DFT results

With r2SCAN, we obtain for Mn2Ru in #63 a ρλ figure of merit along the worst transport axis of 31.3 ×10⁻¹⁶ Ω m² and a spin polarization P of the electric current of 27 %. Calculations on BaTiGeO5 in #15 with r2SCAN yield a magnitude of the Ti quadrupole coupling constant of 58.4 MHz, a highest nuclear quadrupole resonance frequency of titanium of 12.1 MHz, a principal component of the electric field gradient at the germanium site of -1.44 ×10²¹ V/m², an asymmetry parameter η of the Ge EFG tensor of 0.23, a magnitude of the Ge quadrupole coupling constant of 6.82 MHz and a highest nuclear quadrupole resonance frequency of germanium of 1.13 MHz. With LDA, we obtain for SrPd3Au2 in P6/mmm a N(E) within ~0.2 eV of E_F of 0.598 states/eV per atom. Calculations on the (100) facet of ScRuCoP2 in #119 (7.6 Å thin film) with HSE06 yield a calculated E_gap of 0.00 eV. With r2SCAN, we obtain for Au3Mg4 in #139 (+1.2% (110) biaxial strain) an a-axis length of 3.545 Å, a c-axis lattice parameter of 20.97 Å, a theoretical density of 8.675 g/cm³, an average nearest-neighbor distance of 2.774 Å, a min. Au–1NN distance of 2.701 Å and a longest Au bond length in the first coordination shell of 3.545 Å. Calculations on CdMn2S3 in #9 with HSE06 yield a calculated smallest direct gap of 2.91 eV. Calculations on VRuAgAu in #47 with PBEsol yield a N(E) within ~0.2 eV of E_F of 0.608 states/eV per atom, a spin polarization P close to the Fermi level of 74.11 %, an isotropic shear modulus μ (Hill approximation) of 77.91 GPa, a VRH Young's modulus of 206.9 GPa, a largest single-site spin moment (m_max) of 1.317 μB and a ν_VRH of 0.328. With r2SCAN with HSE06 band edges, we obtain for H_i in SrMg3SiN4 in #88 a (+1/−1) thermodynamic transition level above the valence band edge of 2.77 eV and a (+1/−1) thermodynamic transition level below the conduction band edge of 0.99 eV. With r2SCAN+rVV10, we obtain for EuAuSb in #194 a mean Bader charge on europium atoms of 1.39 e, a mean Bader charge on gold atoms of -0.88 e and a mean Bader charge on antimony atoms of -0.51 e. Calculations on K2TlAcO4 in P2/m with r2SCAN yield a mean Bader charge on potassium atoms of 0.82 e, a mean Bader charge on thallium atoms of 1.41 e, a mean Bader charge on actinium atoms of 2.19 e and a mean Bader charge on oxygen atoms of -1.31 e. With HSE06, we obtain for Nb on Te's site in Ag2TeS3 in Cc a (+1/0) thermodynamic transition level above the valence band edge of 0.96 eV, a (+1/0) thermodynamic transition level below the conduction band edge of 1.31 eV, a (0/−1) thermodynamic transition level above the valence band edge of 1.35 eV and a (0/−1) thermodynamic transition level below the conduction band edge of 0.92 eV. With r2SCAN with HSE06 band edges, we obtain for N on S's site in Na2Cu4S3 in C2/m (site 4i at 0.35 0 0.46) a (0/−1) thermodynamic transition level above the valence band edge of 0.03 eV and a (0/−1) thermodynamic transition level below the conduction band edge of 0.74 eV. Calculations on the (10-10) facet of TiPdIn in #189 (11.0 Å thin film) with PBEsol yield a workfunction of 4.44 eV. With r2SCAN, we obtain for Ni6Zn2Al in #189 an ε″ (interband, 0.5 eV) of 84, an ε″ (interband, 0.75 eV) of 70, an ε″ (interband, 1 eV) of 41, an ε″ (interband, 1.25 eV) of 28, an ε″ (interband, 1.5 eV) of 21 and an ε″ (interband, 2 eV) of 15. Calculations on Ca2AlVO6 in #14 with r2SCAN yield a distance to the convex hull of 46 meV per atom, a cohesive energy of 6.07 eV per atom and a theoretical density of 4.11 g/cm³. Calculations on IrH2Br6 in #15 with r2SCAN+rVV10 yield a mean combined spin moment of each Ir atom and the polarization it induces of 1 μB.